* SnSi$_{3}$O$_{8}$ in Cmmm: DFT-LDA volume of the unit cell 206.6 Å³, number of atoms in the cell 24
* CuWO$_{2}$(AsO$_{4}$) in Pnma: r²SCAN volume of the unit cell (36 atoms) 517.3 Å³
* BaIr2As2 in I4/mmm: MS2 volume of the unit cell (10 atoms) 210.6 Å³
* B2 ScCu: PET-OMAD-S (machine-learned potential) volume of the unit cell (2 atoms) 33.06 Å³
* Y$_{2}$TeS in P6$_{3}$/mmc: r²SCAN volume of the unit cell 199.3 Å³, number of formula units Z 2, volume per atom 24.91 Å³
* ScHf$_{2}$Ge$_{4}$VSe$_{12}$ in C2: r²SCAN+rVV10 volume of the unit cell (Z = 2) 983.6 Å³
* NaBiSe$_{2}$ in R$\bar{3}$m: GGA-PBEsol volume of the unit cell (hexagonal axes, 12 atoms) 316.9 Å³
* Sr$_{4}$V$_{4}$O$_{11}$ in C2/m: HSE volume of the unit cell (Z = 2) 468.5 Å³
* ScNaTe$_{2}$ in R3m: mBEEF volume of the unit cell (hexagonal axes) 388.2 Å³, number of formula units Z 3, volume per atom 32.35 Å³
* double perovskite LiLa$_{2}$RuO$_{6}$: HSE volume of the unit cell 245.4 Å³, number of formula units Z 2
* rhombohedral Bi in R$\bar{3}$m: r²SCAN+rVV10 volume of the unit cell (hexagonal axes, 6 atoms) 213.0 Å³
* Nb$_{2}$WAu$_{2}$ in I4/mmm: HSE volume of the unit cell 170.2 Å³, number of formula units Z 2, volume per atom 17.02 Å³
* Fe2Co2Al7 in C2/m: EAM (force field) volume of the unit cell 332.9 Å³, number of atoms in the cell 22
* C13H17I2N5O2Pt in P-1: rVV10 volume of the unit cell (80 atoms) 963.2 Å³, volume per atom 12.04 Å³
* SrLa$_{2}$InN in P4/mmm: MS-B86bl volume of the unit cell 139.3 Å³, number of atoms in the cell 5, volume per atom 27.87 Å³
* Mg2(CH2O2N)(BO3) in Ama2: r²SCAN+rVV10 volume of the unit cell (48 atoms) 629.8 Å³